Computed values

With r2SCAN+rVV10, we obtain for Pd(001) on MgTiO3(10−14) (ilmenite structure) (remark: this method failed a lab check: a work of adhesion's change between two substrates) an interface separation energy of 1.14 J m-2, a Wad (capped at 2γ_metal) of 1.14 J m-2 and an angle of contact of 117 deg. Calculations on CuAu-type NbIr(100) on tetragonal Ag₄SiO₄(101) with r2SCAN+rVV10 (remark: this method failed a lab check: work of separation) yield a work of separation per unit area of 4.18 J m-2. Calculations on Ir(111) on Ti-ended Ti2SnC(0001) (211 MAX structure) with r2SCAN+rVV10 (remark: this method failed its lab check) yield an interface separation energy of 6.21 J m-2, a Wad (capped at 2γ_metal) of 5.81 J m-2 and an angle of contact of 0 deg. Calculations on 3C-Ag(100) on orthorhombic KO(010) with r2SCAN+rVV10 (remark: this method failed a lab check: work of separation) yield a work of separation per unit area of 0.475 J m-2.